| Crystal | Symmetry | Case | Theory | Remark | Result |
|---|---|---|---|---|---|
| ZnSe | - | Mo migration by the interstitial mechanism, zinc-blende, charge +3, unpaired electrons: 3 | RPA+ on r2SCAN's orbitals | this method missed its lab check | 3D migration barrier 1.60 eV |
| Rb4Sc3UTe8 | R-3m | - | r2SCAN+rVV10 | - | absolute difference between majority- and minority-spin VBM energies 1.14 eV; absolute difference between majority- and minority-spin CBM energies 0.08 eV |
| Cmce Ba2PdF6(100) on Fm-3m SrS(100) | - | - | r2SCAN+rVV10 with HSE06 band edges | - | VBM of Ba2PdF6 relative to SrS -1.68 eV; CBM of Ba2PdF6 relative to SrS -1.07 eV |
| CdBeTe2 | Cm | - | r2SCAN+rVV10 | - | Cd-projected ⟨ωph⟩ 101 cm⁻¹; Be-projected ⟨ωph⟩ 402 cm⁻¹; Te-projected ⟨ωph⟩ 113 cm⁻¹ |